Cl12Cu4RbSr3 (space group R32, rhombohedral) by r2SCAN+U+rVV10 -> energy above hull (E_hull) 129 meV atom⁻¹, N(EF) 0.66 per eV per atom, unrenormalized Sommerfeld coefficient γ0 31.4 mJ/(mol K²), mass per unit volume 2.76 g/cm3
Nb6V3Ni3C2 (space group Imm2) by DFT-r2SCAN -> energy above hull (E_hull) 0.0 meV atom⁻¹, atomisation energy per atom 6.22 eV per atom, N(EF) 0.60 per eV per atom, unrenormalized Sommerfeld coefficient γ0 19.9 mJ/(mol K²), mass per unit volume 7.91 g/cm3
NTi2Zn (space group Cmcm, orthorhombic) by r2SCAN+DMFT at 600 K with a fixed double counting -> percentage of magnetic-ion-derived states at the poorer edge of the DMFT gap Eg, reported as 0 if Eg is zero or set by a wide band 0.00 %, electronic heat capacity coefficient by DMFT 5.32 mJ/(mol K²)
Rb4OCl (space group C2/c) by r2SCAN+rVV10 -> energy above hull (E_hull) 58 meV atom⁻¹, atomisation energy per atom 2.52 eV per atom, N(EF) 0.25 per eV per atom, unrenormalized Sommerfeld coefficient γ0 3.54 mJ/(mol K²), mass per unit volume 2.53 g/cm3
IrPd3 (space group Pm-3m, cubic) by PBEsol+DMFT -> γel 11.800 mJ/(mol K²)
Ni2RhSi4 (space group R-3m, rhombohedral) by DFT-r2SCAN -> energy above hull (E_hull) 75 meV atom⁻¹, atomisation energy per atom 5.23 eV per atom, N(EF) 0.29 per eV per atom, unrenormalized Sommerfeld coefficient γ0 4.76 mJ/(mol K²), mass per unit volume 5.91 g/cm3
NaCePd2In4 (space group Amm2) by DFT-r2SCAN -> energy above hull (E_hull) 0.0 meV atom⁻¹, atomisation energy per atom 3.45 eV per atom, N(EF) 0.40 per eV per atom, unrenormalized Sommerfeld coefficient γ0 7.52 mJ/(mol K²), mass per unit volume 7.64 g/cm3
Pt2SiY (space group Pnma, orthorhombic) by DFT-r2SCAN -> energy above hull (E_hull) 0.0 meV atom⁻¹, atomisation energy per atom 6.28 eV per atom, N(EF) 0.37 per eV per atom, unrenormalized Sommerfeld coefficient γ0 3.52 mJ/(mol K²), mass per unit volume 12.07 g/cm3, formation energy per atom including spin-orbit coupling -1.221 eV per atom
CrMo2N4Ru (space group P-3m1, trigonal), P-3m1 ordering, 9% unlike pairs by PBEsol+DMFT -> γel 18.680 mJ/(mol K²)
Cr5Se6Te2 (space group C2/m, monoclinic) by DFT-r2SCAN -> energy above hull (E_hull) 40 meV atom⁻¹, atomisation energy per atom 3.55 eV per atom, N(EF) 0.32 per eV per atom, unrenormalized Sommerfeld coefficient γ0 9.8 mJ/(mol K²), mass per unit volume 5.88 g/cm3, formation energy per atom including spin-orbit coupling -0.691 eV per atom
ordered SrS0.25Se0.75 (space group P4/mmm, tetragonal) by DFT-PBEsol -> heat capacity Cp at 300 K 49.18 J/(mol K), S_298.15 78.18 J/(mol K), n∞ (orientational average) 2.298, signed birefringence (nε − nω) -0.005
La3Mn4Sn4 (space group Immm, orthorhombic) by DFT-r2SCAN -> energy above hull (E_hull) 0.0 meV atom⁻¹, atomisation energy per atom 3.99 eV per atom, N(EF) 0.49 per eV per atom, unrenormalized Sommerfeld coefficient γ0 12.6 mJ/(mol K²), mass per unit volume 6.76 g/cm3, formation energy per atom including spin-orbit coupling -0.562 eV per atom
FeHfIrTl (space group F-43m, cubic) by PBEsol+DMFT -> γel 4.028 mJ/(mol K²)
amorphous W0.73Ni0.27 by DFT-r2SCAN (remark: a learned potential made the glass; some cells are partly ordered) -> lattice vibrational entropy at 300 K 4.33 k_B per atom, zero-point energy per atom 28.5 meV atom⁻¹
Sr2Ag4Zn3 (space group Fmmm) by DFT-r2SCAN -> energy above hull (E_hull) 78 meV atom⁻¹, atomisation energy per atom 2.34 eV per atom, N(EF) 0.43 per eV per atom, unrenormalized Sommerfeld coefficient γ0 9.00 mJ/(mol K²), mass per unit volume 7.02 g/cm3
La2Ni2AsP (space group Amm2) by PBEsol+DMFT -> γel 7.176 mJ/(mol K²)
VIr3 (space group Pm-3m) by PET-OMAD-S (machine-learned potential) -> lowest Γ-point phonon frequency excluding acoustic modes (imaginary reported as negative) 127.3 1/cm, linear CTE α_avg (300 K) 7.218 ppm/°C, average Grüneisen parameter at 300 K 2.433, heat capacity Cp at 300 K 96.08 J/(mol K), S_298.15 131.48 J/(mol K)
Hf6In5Ta (space group Cmmm, orthorhombic) by DFT-r2SCAN -> energy above hull (E_hull) 28 meV atom⁻¹, atomisation energy per atom 5.04 eV per atom, N(EF) 0.58 per eV per atom, unrenormalized Sommerfeld coefficient γ0 16.6 mJ/(mol K²), mass per unit volume 11.94 g/cm3, formation energy per atom including spin-orbit coupling -0.202 eV per atom
LaZn2In2 (space group I4/mmm) by DFT-r2SCAN -> energy above hull (E_hull) 0.0 meV atom⁻¹, atomisation energy per atom 2.85 eV per atom, N(EF) 0.29 per eV per atom, unrenormalized Sommerfeld coefficient γ0 3.45 mJ/(mol K²), mass per unit volume 7.36 g/cm3
GaO4V (space group C2/m, monoclinic) by DFT-r2SCAN -> phonon entropy at 50 K 4.8 J/(mol K), phonon entropy at 100 K 21.6 J/(mol K), phonon entropy at 200 K 65.4 J/(mol K), phonon entropy at 298 K 104.4 J/(mol K), phonon entropy at 600 K 190.8 J/(mol K), phonon entropy at 1000 K 262.8 J/(mol K)
CaYS2 (space group P4/mmm) by DFT-r2SCAN -> lowest Γ-point phonon frequency excluding acoustic modes (imaginary reported as negative) 122.9 1/cm, linear CTE α_avg (300 K) 11.76 ppm/°C, basal-plane linear expansion coefficient α⊥ at 300 K 11.94 ppm/°C, αc at 300 K 11.38 ppm/°C, average Grüneisen parameter at 300 K 1.626, heat capacity Cp at 300 K 93.68 J/(mol K)
MgN4Re2 (space group Pbcn, orthorhombic) by r2SCAN, harmonic, at constant volume -> Cv (r2SCAN, harmonic, T = 298 K) 115.5 J/(mol K)
CNiPdY2 (space group P4/mmm, tetragonal) by DFT-r2SCAN -> energy above hull (E_hull) 46 meV atom⁻¹, atomisation energy per atom 5.53 eV per atom, N(EF) 0.45 per eV per atom, unrenormalized Sommerfeld coefficient γ0 5.30 mJ/(mol K²), mass per unit volume 6.64 g/cm3
Ba3GaIn (space group Cmcm, orthorhombic) by r2SCAN+rVV10 -> energy above hull (E_hull) 78 meV atom⁻¹, atomisation energy per atom 2.86 eV per atom, N(EF) 0.42 per eV per atom, unrenormalized Sommerfeld coefficient γ0 4.95 mJ/(mol K²), mass per unit volume 4.76 g/cm3